According to r2SCAN, Au3O2(CO3)2 [P21/c, No. 14] has a magnetic moment of 0.00 μB per atom. At the TASK level, AgZnInSe3 [C2221, No. 20] shows a calculated excess of the least direct gap over the band gap in TASK of 0.00 eV. At the r2SCAN level, Nb2RuPt6 [C2/m, No. 12] shows a formation energy of -0.57 eV per atom. According to r2SCAN+rVV10, C16H6O10Ti2 [I4122, No. 98] (T/K = 300) has a frequency below which heat is carried in 100 nm grains (50%) of 77 cm-1.